crystal	symmetry	system	method	remark	result	experiment
Sr2ZnO3	C2/c	at a temperature of 300 K	r2SCAN	-	κ_lat (a axis) 1.7 W m-1 K-1; κ_lat (b axis) 2.2 W m-1 K-1; lattice part of the thermal conductivity along c 2.2 W m-1 K-1	-
Ca4Al6O12S	I-43m	at 600 K	r2SCAN	-	κph 2.5 W m-1 K-1; isotopically pure κph 2.7 W m-1 K-1; κL at 100 nm grain size 2.1 W m-1 K-1; phonon thermal diffusivity Dph 1.1 mm²/s; volumetric heat capacity at constant volume 2.33 MJ/(m³ K)	-
Fe2(SeO3)3	P6_3/m	at a temperature of 600 K	r²SCAN+U	-	κph 1.6 W m-1 K-1; isotopically pure κph 1.6 W m-1 K-1; κL at 100 nm grain size 1.4 W m-1 K-1; phonon thermal diffusivity Dph 0.62 mm²/s; volumetric heat capacity at constant volume 2.65 MJ/(m³ K); anharmonic phonon line width in % of frequency (heat-capacity-weighted average) 6.9	-
ZnGaAlSe4	I-4	at a temperature of 600 K	r2SCAN	-	κph 4.0 W m-1 K-1; isotopically pure κph 4.1 W m-1 K-1; κL at 100 nm grain size 2.5 W m-1 K-1; phonon thermal diffusivity Dph 2.4 mm²/s; volumetric heat capacity at constant volume 1.68 MJ/(m³ K); anharmonic phonon line width in % of frequency (heat-capacity-weighted average) 1.9	-
TiCl3	C2/c	at 300 K	r²SCAN+U+rVV10	-	κph 2.8 W m-1 K-1; isotopically pure κph 2.9 W m-1 K-1; κL at 100 nm grain size 2.3 W m-1 K-1; phonon thermal diffusivity Dph 1.8 mm²/s; volumetric heat capacity at constant volume 1.57 MJ/(m³ K); anharmonic phonon line width in % of frequency (heat-capacity-weighted average) 2.1	-
Ba5Pt2O9	P321	at 300 K	r2SCAN	-	κph 1.8 W m-1 K-1; isotopically pure κph 1.8 W m-1 K-1; κL at 100 nm grain size 1.4 W m-1 K-1; phonon thermal diffusivity Dph 0.84 mm²/s; volumetric heat capacity at constant volume 2.09 MJ/(m³ K); anharmonic phonon line width in % of frequency (heat-capacity-weighted average) 2.0	-
ZnAlSbTe	R3m	at a temperature of 300 K	r²SCAN+rVV10	-	κph 16 W m-1 K-1; isotopically pure κph 17 W m-1 K-1; κL at 100 nm grain size 7.2 W m-1 K-1; phonon thermal diffusivity Dph 12 mm²/s; volumetric heat capacity at constant volume 1.35 MJ/(m³ K); anharmonic phonon line width in % of frequency (heat-capacity-weighted average) 0.67	-
YScW2N6	C2/c	at a temperature of 300 K	r2SCAN	-	κph 8.0 W m-1 K-1; isotopically pure κph 8.0 W m-1 K-1; κL at 100 nm grain size 4.5 W m-1 K-1; phonon thermal diffusivity Dph 4.0 mm²/s; volumetric heat capacity at constant volume 2.02 MJ/(m³ K); anharmonic phonon line width in % of frequency (heat-capacity-weighted average) 1.7	-
BaMnPF	P4/nmm	at 600 K	r2SCAN	-	κph 3.4 W m-1 K-1; isotopically pure κph 3.4 W m-1 K-1; κL at 100 nm grain size 2.4 W m-1 K-1; phonon thermal diffusivity Dph 1.7 mm²/s; volumetric heat capacity at constant volume 1.97 MJ/(m³ K); anharmonic phonon line width in % of frequency (heat-capacity-weighted average) 2.7	-
CaN	C2/m	at 300 K	r2SCAN	-	κph 6.8 W m-1 K-1; isotopically pure κph 6.8 W m-1 K-1; κL at 100 nm grain size 5.1 W m-1 K-1; phonon thermal diffusivity Dph 3.5 mm²/s; volumetric heat capacity at constant volume 1.95 MJ/(m³ K)	-
tetragonal AgGaS2	-	at a temperature of 300 K	r2SCAN	-	κph 1.0 W m-1 K-1; isotopically pure κph 1.1 W m-1 K-1; κL at 100 nm grain size 0.80 W m-1 K-1; phonon thermal diffusivity Dph 0.60 mm²/s; volumetric heat capacity at constant volume 1.75 MJ/(m³ K); anharmonic phonon line width in % of frequency (heat-capacity-weighted average) 3.6	thermal conductivity 0.015 W/(cm K) (chalcopyrite)
SrCr2F6	C2/m	at 300 K	r²SCAN+U	-	κph 1.7 W m-1 K-1; isotopically pure κph 1.7 W m-1 K-1; κL at 100 nm grain size 1.5 W m-1 K-1; phonon thermal diffusivity Dph 0.71 mm²/s; volumetric heat capacity at constant volume 2.36 MJ/(m³ K); anharmonic phonon line width in % of frequency (heat-capacity-weighted average) 6.4	-
Rb6MgS4	P63mc	at 300 K	r²SCAN+rVV10	-	κph 0.92 W m-1 K-1; isotopically pure κph 0.92 W m-1 K-1; κL at 100 nm grain size 0.66 W m-1 K-1; phonon thermal diffusivity Dph 0.76 mm²/s; volumetric heat capacity at constant volume 1.21 MJ/(m³ K); anharmonic phonon line width in % of frequency (heat-capacity-weighted average) 3.8	-
Sc4BCl6	Pbam	at a temperature of 600 K	r2SCAN	metallic, and in good metals electrons carry most of the heat; the lattice part leaves out scattering by electrons, so may be too high	κ_lat (a axis) 1.1 W m-1 K-1; κ_lat (b axis) 1.1 W m-1 K-1; lattice part of the thermal conductivity along c 4.6 W m-1 K-1	-
4H-BaRuO3	P63/mmc	at 300 K	r2SCAN	-	κ_lat (a axis) 3.5 W m-1 K-1; κ_lat (b axis) 3.5 W m-1 K-1; lattice part of the thermal conductivity along c 3.0 W m-1 K-1	-
Cu3PSe4	I-42m	at a temperature of 300 K	r2SCAN	-	κ_lat (a axis) 3.4 W m-1 K-1; κ_lat (b axis) 3.4 W m-1 K-1; lattice part of the thermal conductivity along c 3.3 W m-1 K-1	-
Ca6SeS5	C2/m	at 600 K	r2SCAN	-	κ_lat (a axis) 5.0 W m-1 K-1; κ_lat (b axis) 4.9 W m-1 K-1; lattice part of the thermal conductivity along c 5.1 W m-1 K-1	-
K2LiVO4	C2/m	at a temperature of 300 K	r2SCAN	-	κ_lat (b axis) 1.1 W m-1 K-1; lattice part of the thermal conductivity along c 1.1 W m-1 K-1	-
CoPdF6	R-3	at a temperature of 600 K	r²SCAN+U	-	κ_lat (a axis) 4.4 W m-1 K-1; κ_lat (b axis) 4.4 W m-1 K-1; lattice part of the thermal conductivity along c 6.3 W m-1 K-1	-
KPrPdO3	C2/m	at a temperature of 300 K	r2SCAN	-	κph 4.3 W m-1 K-1; isotopically pure κph 4.3 W m-1 K-1; κL at 100 nm grain size 2.9 W m-1 K-1; phonon thermal diffusivity Dph 1.9 mm²/s; volumetric heat capacity at constant volume 2.23 MJ/(m³ K); anharmonic phonon line width in % of frequency (heat-capacity-weighted average) 3.8	-
CuGaTeS	Cc	at 600 K	r2SCAN	-	κph 3.6 W m-1 K-1; isotopically pure κph 3.6 W m-1 K-1; κL at 100 nm grain size 2.0 W m-1 K-1; phonon thermal diffusivity Dph 2.0 mm²/s; volumetric heat capacity at constant volume 1.80 MJ/(m³ K); anharmonic phonon line width in % of frequency (heat-capacity-weighted average) 5.0	-
Ta2Sb2S7	Imm2	at a temperature of 300 K	r²SCAN+rVV10	-	κph 3.2 W m-1 K-1; isotopically pure κph 3.2 W m-1 K-1; κL at 100 nm grain size 1.9 W m-1 K-1; phonon thermal diffusivity Dph 2.2 mm²/s; volumetric heat capacity at constant volume 1.46 MJ/(m³ K); anharmonic phonon line width in % of frequency (heat-capacity-weighted average) 1.9	-
CsTmCoS3	Cmcm	at a temperature of 300 K	r²SCAN+rVV10	-	κ_lat (a axis) 4.6 W m-1 K-1; κ_lat (b axis) 0.99 W m-1 K-1; lattice part of the thermal conductivity along c 2.5 W m-1 K-1	-
BiCdO2Cl	P2_1/m	at a temperature of 300 K	r²SCAN+rVV10	-	κph 2.5 W m-1 K-1; isotopically pure κph 2.5 W m-1 K-1; κL at 100 nm grain size 1.9 W m-1 K-1; phonon thermal diffusivity Dph 1.3 mm²/s; volumetric heat capacity at constant volume 1.95 MJ/(m³ K); anharmonic phonon line width in % of frequency (heat-capacity-weighted average) 3.7	-